{"compound": "Ag5Co2S4Br", "space_group": "Imm2", "method": "r²SCAN", "magnetic moment [μB/formula unit]": 0.00}
{"compound": "quaternary Heusler MnFeCoGa", "method": "LAK", "remark": "other calculations of this phase find no net moment", "total magnetic moment per formula unit [Bohr magnetons]": 7.28}
{"compound": "Sr2Pd2Pt", "space_group": "Immm", "method": "r²SCAN", "magnetic moment per formula unit [μB]": 0.00}
{"compound": "Ba4Sr3V2O11", "space_group": "I4/mmm", "method": "r2SCAN+U+rVV10", "remark": "the magnetic order is undecided", "magnetic moment [μB per formula unit]": 2.0}
{"compound": "Ba4SnSb", "space_group": "I41/amd", "method": "r2SCAN+rVV10", "magnetic moment [μB per formula unit]": 1.0}
{"compound": "hexagonal Li2O2", "space_group": "P63/mmc", "method": "PBE0", "total magnetic moment per formula unit [Bohr magnetons]": 0.00}
{"compound": "KYTe2", "space_group": "R-3m", "method": "r2SCAN+rVV10", "magnetic moment [μB/formula unit]": 0.00}
{"compound": "Ba2IF3", "space_group": "P4/nmm", "method": "r²SCAN", "net moment per formula unit [μB]": 0.00}